{"formula": "In2Se3", "sg": "P-3m1", "xc": "r²SCAN+rVV10", "ΔEf [eV atom⁻¹]": -0.65, "experiment": "In2Se3 (SOL-A): formation enthalpy = -78 kcal/mol (298 K)"}